Computed values

At the r2SCAN+rVV10 level, Ta2Co3Sn [P6_3/mmc] shows a cell volume of 166.3 Å³ and a number of formula units Z of 2.

According to revPBE, K2PbCuI6 [Fm-3m] has a unit-cell volume (Z = 4) of 1775 Å³.

According to r²SCAN, SrHfF6 [Fm-3m] has a volume of the unit cell (Z = 4) of 689.9 Å³.

According to r2SCAN+U, MnB2O4 [C2] has a unit cell volume (14 atoms) of 141.7 Å³ and a volume per atom of 10.12 Å³.

At the BEEF-vdW level, ScTi2InN [P4/mmm] shows a unit cell volume of 79.27 Å³ and a number of formula units Z of 1.

According to PET-OMat-S (machine-learned potential), TaMo7 [R-3m] has a unit cell volume (hexagonal axes) of 385.3 Å³ and a number of atoms in the cell of 24.

At the MS0 level, YWN3 [P2_1/m] shows a cell volume of 156.8 Å³ and a number of atoms in the cell of 10.

At the r²SCAN level, Zn4Hg5S3Te6 [P1] shows a cell volume V (Z = 1) of 523.5 Å³.

At the EAM (force field) level, Ti4WCo3 [P4/mmm] shows a volume of the unit cell of 119.4 Å³, a number of formula units Z of 1 and a volume per atom of 14.93 Å³.

According to BEEF-vdW, 2H-gallium(III) antimonide has a volume of the unit cell of 122.5 Å³ and a number of formula units Z of 2.

According to r²SCAN, europium(II) metaborate (EuB2O4) [Pccn] has a volume of the conventional unit cell (56 atoms) of 638.4 Å³ and a volume per atom of 11.40 Å³.

According to MACE-MPA-0 (machine-learned potential), wurtzite aluminium antimonide has a cell volume V of 119.8 Å³ and a number of formula units Z of 2.

At the HSE06 level, Zr3CoNi2Zn3 [P-62m] shows a unit-cell volume (Z = 1) of 140.9 Å³ and a volume per atom of 15.66 Å³.

According to PBEsol, Na4CrSO8 [Amm2] has a unit cell volume (Z = 2) of 366.4 Å³.

At the vdW-DF-cx level, CsLiCdO2 [P3m1] shows a unit-cell volume (Z = 1) of 84.06 Å³.

At the vdW-DF-C09 level, BaMg4Ge3 [P4/mmm] shows a unit cell volume (Z = 1) of 186.8 Å³.

At the r2SCAN+rVV10 level, cassiterite (tin(IV) oxide) shows a cell volume V of 72.00 Å³ and a number of formula units Z of 2.

At the PBEsol level, GeSnSTe [R3m] shows a unit-cell volume (hexagonal axes, 24 atoms) of 599.1 Å³.

According to PET-OMAD-S (machine-learned potential), Hf2NbMoSi4 [Pmmm] has a volume of the conventional unit cell (8 atoms) of 127.3 Å³ and a volume per atom of 15.91 Å³.

At the PBEsol level, δ-tantalum(III) nitride shows a volume of the unit cell of 83.95 Å³, a number of formula units Z of 4 and a volume per atom of 10.49 Å³.

According to PBEsol, Hg3S2Se [Cc] has a conventional cell volume (24 atoms) of 639.2 Å³.

At the r²SCAN level, Sc7Si3 [P312] shows a cell volume of 1670 Å³ and a number of formula units Z of 8.

At the r²SCAN level, La3MoO6 [P-1] shows a unit cell volume (20 atoms) of 338.2 Å³.

According to PBEsol, PtAuPb2 [Pmma] (remark: doubtful: it relaxed to a cell whose proportions differ from the given one's by over 8%) has a volume of the conventional unit cell of 181.3 Å³ and a number of atoms in the cell of 8.

According to LDA, Li2CdSnSe2Te2 [C2] has a unit cell volume (Z = 2) of 441.6 Å³.

According to HSE12, In3Ga3Sb2As4 [Cm] has a unit cell volume of 656.4 Å³ and a number of formula units Z of 2.

At the PBEsol level, BaAg2CuF8 [I-4] shows a volume of the unit cell (Z = 2) of 332.6 Å³ and a volume per atom of 13.86 Å³.

According to LDA, MoAl5 [R-3c] has a unit cell volume (hexagonal axes, 36 atoms) of 534.5 Å³.

At the PET-MAD-S 1.6 (machine-learned potential) level, Ta2W2MoN5 [P3m1] shows a unit cell volume (10 atoms) of 103.9 Å³.

At the r²SCAN level, CaSnO2 [P4mm] shows a volume of the unit cell (4 atoms) of 71.30 Å³ and a volume per atom of 17.83 Å³.

At the rev-vdW-DF2 level, orthorhombic silicon(IV) sulfide [Ibam] (remark: doubtful: it relaxed to a cell whose proportions differ from the given one's by over 8%) shows a cell volume V of 288.7 Å³ and a number of formula units Z of 4.

According to r2SCAN+rVV10, LiW3Si6 [P4/nmm] has a volume of the conventional unit cell (Z = 2) of 273.2 Å³.